First-principles data

SrNiAlSi2 [I-4m2] was studied in r²SCAN, where its interband ε2 (0.5 eV) equals 4.5, its interband ε2 (0.75 eV) equals 21, its interband ε2 (1 eV) equals 21, its interband ε2 (1.25 eV) equals 14, its interband ε2 (1.5 eV) equals 17 and its interband ε2 (2 eV) equals 17. Within r²SCAN, La2Rh [Cmcm] is found to have an interband ε2 (0.5 eV) of 93, an interband ε2 (0.75 eV) of 60, an interband ε2 (1 eV) of 38, an interband ε2 (1.25 eV) of 27, an interband ε2 (1.5 eV) of 22 and an interband ε2 (2 eV) of 15. Y3Pt2Si2 [Cmcm] was studied in r²SCAN, where its interband ε2 (0.5 eV) equals 32, its interband ε2 (0.75 eV) equals 24, its interband ε2 (1 eV) equals 23, its interband ε2 (1.25 eV) equals 23, its interband ε2 (1.5 eV) equals 21 and its interband ε2 (2 eV) equals 19. Within r²SCAN, MgPt2Al2 [Pmmn] is found to have an interband ε2 (0.5 eV) of 98, an interband ε2 (0.75 eV) of 57, an interband ε2 (1 eV) of 33, an interband ε2 (1.25 eV) of 21, an interband ε2 (1.5 eV) of 14 and an interband ε2 (2 eV) of 9.4. Within r²SCAN, YScPtAu [P4mm] is found to have an interband ε2 (3 eV) of 5.2 and an interband ε2 (5 eV) of 10. Within r²SCAN, ErV6Sn6 [P6/mmm] is found to have an interband ε2 (0.5 eV) of 76, an interband ε2 (0.75 eV) of 43, an interband ε2 (1 eV) of 40, an interband ε2 (1.25 eV) of 29, an interband ε2 (1.5 eV) of 22 and an interband ε2 (2 eV) of 16. Within r²SCAN, Sc2Se [C2/m] is found to have an interband ε2 (3 eV) of 8.6 and an interband ε2 (5 eV) of 6.2. RbLi2Au2Sb2 [R-3m] was studied in r²SCAN+rVV10, where its interband ε2 (3 eV) equals 6.6 and its interband ε2 (5 eV) equals 5.7. Sc3PTe2 [C2/m] was studied in r²SCAN, where its interband ε2 (0.5 eV) equals 13, its interband ε2 (0.75 eV) equals 15, its interband ε2 (1 eV) equals 7.7, its interband ε2 (1.25 eV) equals 9.9, its interband ε2 (1.5 eV) equals 9.8 and its interband ε2 (2 eV) equals 7.3. Y5Au4In [P4/mmm] was studied in r²SCAN, where its interband ε2 (3 eV) equals 9.6 and its interband ε2 (5 eV) equals 5.9. Ca6Ag5Si [Cmmm] was studied in r²SCAN, where its interband ε2 (3 eV) equals 4.6 and its interband ε2 (5 eV) equals 3.7. Within r²SCAN, YCu6O8Br [Fm-3m] is found to have an interband ε2 (3 eV) of 5.0 and an interband ε2 (5 eV) of 2.0. Within r²SCAN, CaAg3Ge2 [Immm] is found to have an interband ε2 (0.5 eV) of 75, an interband ε2 (0.75 eV) of 33, an interband ε2 (1 eV) of 18, an interband ε2 (1.25 eV) of 15, an interband ε2 (1.5 eV) of 11 and an interband ε2 (2 eV) of 13. Within r²SCAN, YCu9Sn2 [P4/mbm] is found to have an interband ε2 (3 eV) of 12 and an interband ε2 (5 eV) of 7.4. Within r²SCAN+rVV10, Ca4LaY3Se8 [R-3m] is found to have an interband ε2 (0.5 eV) of 0.85, an interband ε2 (0.75 eV) of 1.0, an interband ε2 (1 eV) of 7.7, an interband ε2 (1.25 eV) of 2.8, an interband ε2 (1.5 eV) of 1.4 and an interband ε2 (2 eV) of 1.6. Within r²SCAN, SrCaGa4 [Imm2] is found to have an interband ε2 (3 eV) of 20 and an interband ε2 (5 eV) of 4.5. SrRhIrP2 [I-4m2] was studied in r²SCAN, where its interband ε2 (3 eV) equals 9.2 and its interband ε2 (5 eV) equals 7.2. Within r²SCAN, La4Zn [I4/mmm] is found to have an interband ε2 (0.5 eV) of 41, an interband ε2 (0.75 eV) of 38, an interband ε2 (1 eV) of 36, an interband ε2 (1.25 eV) of 40, an interband ε2 (1.5 eV) of 35 and an interband ε2 (2 eV) of 23. MgMoB4 [Immm] was studied in r²SCAN, where its interband ε2 (0.5 eV) equals 69, its interband ε2 (0.75 eV) equals 47, its interband ε2 (1 eV) equals 32, its interband ε2 (1.25 eV) equals 24, its interband ε2 (1.5 eV) equals 15 and its interband ε2 (2 eV) equals 11. Pd8AgBi2 [Immm] was studied in r²SCAN, where its interband ε2 (3 eV) equals 9.7 and its interband ε2 (5 eV) equals 6.2. Sr3Pt4Al4 [I-43m] was studied in r²SCAN, where its interband ε2 (0.5 eV) equals 65, its interband ε2 (0.75 eV) equals 47, its interband ε2 (1 eV) equals 27, its interband ε2 (1.25 eV) equals 21, its interband ε2 (1.5 eV) equals 16 and its interband ε2 (2 eV) equals 24. Within r²SCAN, Zr2RhGa8 [P4/mmm] is found to have an interband ε2 (3 eV) of 18 and an interband ε2 (5 eV) of 11. MgAlSi [Pnma] was studied in r²SCAN, where its interband ε2 (0.5 eV) equals 66, its interband ε2 (0.75 eV) equals 71, its interband ε2 (1 eV) equals 54, its interband ε2 (1.25 eV) equals 39, its interband ε2 (1.5 eV) equals 24 and its interband ε2 (2 eV) equals 19. Ti3PdN [I4/mcm] was studied in r²SCAN, where its interband ε2 (3 eV) equals 15 and its interband ε2 (5 eV) equals 9.5.